Computed values

Task: estimate the HSE06 with spin-orbit coupling result for Rb3KSr3Bi(CO3)4SF3 (#25).
Answer: E_g (HSE06+SOC) 0.71 eV, HSE06 spin-splitting energy ΔE at the VBM 316 meV, HSE06 linear spin-splitting constant α_VBM 4.04 eV Å, HSE06 Rashba fraction of the VBM spin texture 63 %, fraction of the valence-band-edge spin texture along a single axis (HSE06) 98 % and HSE06-calculated overall uniaxial share of spin polarisation at the valence band edge 98 %